| formula | space group | system | experimental value | method | remark | result |
|---|---|---|---|---|---|---|
| H-type La2Si2O7 | P-1 | N on O's site, site 2i at 0.3 0.9 0.98 | - | HSE06 | - | spectral width of the emission at T = 300 K (e⁻ capture, initial q = 0) 0.81 eV |
| CeRuSi | P4/nmm, no. 129 | - | - | r2SCAN | - | net magnetic moment μ 0.42 Bohr magnetons per atom |
| Mo3Si/Ge(111) contact | - | - | - | r2SCAN with HSE06 band edges | - | Schottky barrier height for electrons 0.671 eV; Schottky barrier height for holes -0.0181 eV |
| Ni2I3Br | C2/m | - | - | r2SCAN+U+rVV10 | - | net magnetic moment μ 0.00 Bohr magnetons per atom |
| Ag2AuTe2 | C2/m | - | - | r2SCAN+rVV10 | - | unscreened plasma energy of the conduction electrons 4.58 eV; lowest bare plasma energy over all polarisations 1.31 eV; position of the lowest plasmon resonance 11.46 eV; interband transition threshold 0.43 eV; αs (opaque sample) 51 % |
| Sc5Ag4Cd | P4/mmm, no. 123 | - | - | MACE-MPA-0 (machine-learned potential) | - | polycrystalline shear modulus in the Voigt-Reuss-Hill approximation 33.61 GPa; polycrystalline Young's modulus (Hill) 86.91 GPa; elastic constant C11 96.26 GPa; elastic constant C12 55.52 GPa; elastic constant C13 57.49 GPa; elastic constant C33 95.93 GPa |
| Mg3Rh4Al | P4/mmm, no. 123 | - | - | r2SCAN | - | Vzz at the Al nucleus -0.44 ×10²¹ V/m²; quadrupole asymmetry parameter for aluminum 0.00; absolute value of the nuclear quadrupole coupling constant of aluminum 1.57 MHz; highest zero-field quadrupole resonance frequency of the Al nuclei 0.470 MHz |
| BaPdTeO6 | P312, no. 149 | at a temperature of 600 K | - | r2SCAN | - | lattice contribution to the thermal conductivity parallel to a 4.9 W m-1 K-1; κ_lat (b axis) 4.9 W m-1 K-1; lattice thermal conductivity κl in the c direction 2.2 W m-1 K-1 |
| Ba2Hf3Se8 | C2/m, no. 12 | - | - | r2SCAN+rVV10 | - | G 13.4 GPa; modulus of elasticity 36.5 GPa; Poisson's ratio σ 0.37; density 6.07 g/cc; B 45.0 GPa; universal anisotropy index (5G_V/GR + KV/KR − 6) 5.6 |
| SrSn3 | P4mm, no. 99 | - | - | r2SCAN | - | ε1 at 633 nm -5.9; imaginary relative permittivity (2nk) at 633 nm 21 |
| Zr2AtBr5 | Amm2, no. 38 | - | - | r2SCAN+rVV10 shifted to the HSE06 gap | - | na(589 nm) 0.79; index of refraction for b-polarized light (589 nm) 2.12; nc(589 nm) 2.25 |
| Si37Te40Se23 glass | - | - | - | r2SCAN+rVV10 | a learned potential made the glass; this method failed its lab check; its conductivities tend to be low | κAF at 300 K 0.134 W m-1 K-1; Dth at 300 K 0.119 mm²/s |
| Sn2OF2 | P21/m | - | - | r2SCAN+rVV10 | elastically unstable | elastic stiffness constant C46 2.9 GPa |
| AuAlS2 | I-42d, no. 122 | - | - | HSE06 | without LO-TO splitting | top zone-centre optical mode 446 cm⁻¹ |
| hexagonal cadmium monosulfide | - | - | - | r2SCAN+rVV10 | - | spontaneous polarization Ps 52.6 μC/cm²; barrier height for polarisation switching, upper bound 69.6 meV atom⁻¹; polar well depth ΔE per atom (upper bound) 69.6 meV atom⁻¹; ideal polarisation reversal field (upper limit) 21.0 MV/cm; excess energy of the non-polar reference phase over the polar crystal 69.6 meV atom⁻¹ |
| AlB2-type U2Ti(10-10) surface | - | outermost layer half a layer of Ti, subsurface U | - | r2SCAN | - | E_vac − EF 3.50 eV |
| ZrInBi | I4/mmm, no. 139 | - | - | r2SCAN+rVV10 | - | elastic stiffness constant C11 88.5 GPa; elastic stiffness constant C12 77.7 GPa; elastic stiffness constant C13 48.3 GPa; elastic stiffness constant C33 145 GPa; elastic stiffness constant C44 31.9 GPa; elastic stiffness constant C66 56.3 GPa |
| PuSb | P4/mmm | - | PuSb (Fm-3m): ordered moment 0.63 μB (for Pu) | r2SCAN+rVV10 | - | maximum sphere-projected spin moment 5.25 μB |
| ZrAuAl2 | P4/mmm, no. 123 | Zn_Al defect, substitution level 1/16 | - | r2SCAN+SOC | - | substitution energy E_sub 0.43 eV |
| CuCd2(PO4)2 | P-1, no. 2 | - | - | r2SCAN+U | - | G 30 GPa; modulus of elasticity 80 GPa |
| C2H8Cl2CuN4 | C2/c, no. 15 | - | - | r2SCAN+rVV10 | - | average volume of copper atoms by Bader partitioning 11.3 Å³; average volume of carbon atoms by Bader partitioning 9.3 Å³; average volume of nitrogen atoms by Bader partitioning 12.7 Å³; average volume of hydrogen atoms by Bader partitioning 5.5 Å³; average volume of chlorine atoms by Bader partitioning 30.4 Å³ |
| TlBiO2 | I-4, no. 82 | - | - | r2SCAN | - | V/N 20.4 A^3/atom |
| Hf2MnCo5B2 | P4/mbm, no. 127 | - | - | r2SCAN | the magnetic order is undecided | net magnetic moment μ 0.55 Bohr magnetons per atom |
| TaNb6Al | Pm-3 | - | - | r2SCAN with the coupling to phonons | - | r2SCAN Sommerfeld coefficient 23.14 mJ/(mol K²) |